First-principles data

## Al6BeCo2O12 (No. 166)
r2SCAN+U results
lowest optical phonon frequency at Γ: 107 cm^-1

## AlO5Ti2 (No. 63)
r2SCAN+U results
lowest optical phonon frequency at Γ: -667 cm^-1